Simulation summary

Q: What does HSE give for Zn2CuCsSe3 in P4_2/mmc, no. 131?
A: The unit cell volume (Z = 2) is 353.8 Å³.

Task: estimate the MS1 result for rubidium auride in P-6m2, no. 187.
Answer: unit-cell volume (Z = 1) 89.43 Å³

Task: estimate the r²SCAN result for cubic Laves phase Rh2La.
Answer: unit cell volume (Z = 8) 447.9 Å³

Task: estimate the GGA-PBEsol result for BAl3Sb4 in P-4m2.
Answer: unit cell volume (Z = 1) 210.4 Å³ and volume per atom 26.30 Å³

Q: What does HSE give for Li2O in Fm-3m?
A: The unit cell volume is 95.28 Å³, the number of atoms in the cell is 12 and the volume per atom is 7.940 Å³.

Task: estimate the GGA-PBE result for Ag3VO4 in C2/c.
Answer: cell volume (32 atoms) 491.8 Å³

Task: estimate the PET-MAD-S 1.6 (machine-learned potential) result for Zr2AlN in P63/mmc.
Answer: cell volume 131.4 Å³ and number of atoms in the cell 8

Q: What does vdW-DF-cx give for NdCI in C2/m, no. 12?
A: The unit cell volume (12 atoms) is 316.0 Å³.